We ran DFT (r2SCAN) on CuMg6ZnO8 (copper magnesium zinc oxide) in P4/mmm and found that its site moments (Cu) is 0.65 μB.
We ran DFT (r2SCAN) on ScCu2As2 (scandium copper arsenide) in P-3m1 and found that its electrons per atom (filled shells, Sc 3d) is 1.9, its band centre from the Fermi level (filled shells, Sc 3d) is -2.30 eV, its electrons per atom (filled shells, Cu 3d) is 9.7, its band centre from the Fermi level (filled shells, Cu 3d) is -2.92 eV, its electrons per atom (filled shells, As 4s) is 1.6 and its band centre from the Fermi level (filled shells, As 4s) is -11.36 eV.